At the DFT (PBEsol) level, GaInCu2Te4 (No. 82) shows a heat capacity at constant pressure at 300 K of 193.68 J/(mol K) and an entropy at 298.15 K of 334.80 J/(mol K).